First-principles data

## Cs$_{2}$GaBr$_{5}$ (I4mm)
r2SCAN+rVV10 results
unsigned quadrupole coupling constant (QCC) of Ga: 7.57 MHz
highest ν$_{NQR}$(Ga): 3.78 MHz